- orthorhombic actinium indium nitride AcInN₂ in Pna2₁, No. 33: HSE06 unit cell volume 310.6 Å³, number of formula units Z 4
- TiRhSi in Pnma: PBEsol unit cell volume (Z = 4) 169.4 Å³
- trigonal aluminum tin oxide AlSnO₃ in P3̄1m, No. 162: r2SCAN+rVV10 unit cell volume 137.0 Å³, number of atoms in the cell 10
- CaIn2O4 in P-6: HSE06 unit cell volume (Z = 3) 266.9 Å³